DFT results

Q: What does PET-OMat-S (machine-learned potential) give for LiLaVO4 (P4/nmm)?
A: The unit cell volume is 171.3 Å³ and the number of atoms in the cell is 14.

Q: What does HSEsol give for TlGeBr3 (Pm-3m)?
A: The unit cell volume is 157.6 Å³ and the number of atoms in the cell is 5.

Q: What does PW91 give for cubic barium titanate (Pm-3m)?
A: The volume of the conventional unit cell (Z = 1) is 64.95 Å³.

Q: What does GGA-PBE give for Cs2Cu6Au9 (P4/mmm)?
A: The volume of the conventional unit cell (17 atoms) is 356.7 Å³ and the volume per atom is 20.98 Å³.

Task: estimate the SevenNet-l3i5 (machine-learned potential) result for ScBiAl2O6 (R3).
Answer: cell volume V (hexagonal axes) 320.5 Å³ and number of atoms in the cell 30

Task: estimate the SevenNet-0+D3(BJ) (machine-learned potential) result for ordered HgCl0.5I0.5 (I4mm).
Answer: unit cell volume (8 atoms) 251.3 Å³ and volume per atom 31.42 Å³

Task: estimate the GGA-PBE result for TaNbC2 (C2).
Answer: unit cell volume (24 atoms) 293.6 Å³

Task: estimate the GGA-PBE result for Cd3AsBi (Cmme).
Answer: unit cell volume (20 atoms) 597.3 Å³

Q: What does PBEsol+D3(BJ) give for zinc-blende cadmium selenide (F-43m)?
A: The volume of the unit cell (Z = 4) is 216.4 Å³.

Task: estimate the r²SCAN result for Ba2SbO4 (I4/mmm).
Answer: cell volume V 241.4 Å³ and number of formula units Z 2

Q: What does r²SCAN give for Ti3RhPt2 (P4/mmm)?
A: The volume of the unit cell is 90.61 Å³ and the number of formula units Z is 1.

Q: What does r2SCAN+rVV10 give for Sr2(O2)Br3 (C2/m)?
A: The cell volume is 371.1 Å³, the number of formula units Z is 2 and the volume per atom is 26.51 Å³.

Q: What does r²SCAN give for Ni4IrPt3 (C2/m)?
A: The unit cell volume is 208.0 Å³ and the number of atoms in the cell is 16.

Task: estimate the LDA result for MoSi4C5 (P3m1).
Answer: unit-cell volume 106.3 Å³ and number of formula units Z 1

Q: What does GGA-PBE give for AgHgF7 (Imma)?
A: The unit cell volume (Z = 4) is 699.8 Å³.

Q: What does WC give for L10 PdHg?
A: The cell volume V is 34.31 Å³ and the number of atoms in the cell is 2.